Calculated properties

Calculations on ScCo2B2 (space group I4/mmm) with r2SCAN yield a unit cell volume of 101.0 Å³ and a number of formula units Z of 2.
Calculations on NbWCr$_2$N$_2$ (space group P4mm) with PET-OMat-S (machine-learned potential) yield a volume of the unit cell (Z = 1) of 66.25 Å³ and a volume per atom of 11.04 Å³.
With PBE, we obtain for GaAl$_2$Sb$_3$ (space group Imm2) a unit cell volume of 362.1 Å³ and a number of formula units Z of 2.
With r2SCAN, we obtain for VRuPtAu (space group Pmmm) (remark: doubtful) a cell volume of 59.70 Å³ and a number of formula units Z of 1.
Calculations on Ag3SnSe4 (space group I-42m) with r²SCAN+rVV10 yield a unit cell volume (Z = 2) of 427.2 Å³ and a volume per atom of 26.70 Å³.
Calculations on beta-Li$_2$SO$_4$ (space group P2$_1$/c) with r2SCAN yield a cell volume (28 atoms) of 326.7 Å³.
Calculations on SrAg$_2$Ge$_2$ (space group I4/mmm) with r²SCAN+SOC yield a unit cell volume (Z = 2) of 214.8 Å³.
With r2SCAN, we obtain for MgCoO2 (space group C2/m) a unit cell volume of 375.6 Å³ and a number of formula units Z of 10.
With PBEsol, we obtain for 2H-CuGaO$_2$ a cell volume of 87.53 Å³, a number of atoms in the cell of 8 and a volume per atom of 10.94 Å³.
Calculations on Ta$_2$NbTiS$_8$ (space group Pmm2) with r²SCAN+rVV10 yield a unit cell volume of 237.7 Å³, a number of formula units Z of 1 and a volume per atom of 19.81 Å³.
With r2SCAN, we obtain for BaSrHfS4 (space group I4mm) a unit cell volume (14 atoms) of 373.0 Å³.
With r2SCAN, we obtain for Re$_2$Be$_2$C$_3$ (space group P6$_3$/mmc) a unit cell volume (Z = 2) of 120.3 Å³.
Calculations on Cr$_2$RuB$_2$ (space group Cmcm) with PBE yield a cell volume of 383.2 Å³, a number of formula units Z of 8 and a volume per atom of 9.580 Å³.
Calculations on BaSeO4 (space group I41/a) with r2SCAN yield a cell volume (Z = 4) of 381.4 Å³.
With r2SCAN, we obtain for RaSb$_2$O$_6$ (space group P$\bar{3}$1m) a conventional cell volume of 147.9 Å³ and a number of formula units Z of 1.
Calculations on Au2ZnSb (space group R-3m) with r2SCAN yield a volume of the unit cell (hexagonal axes) of 241.9 Å³ and a number of atoms in the cell of 12.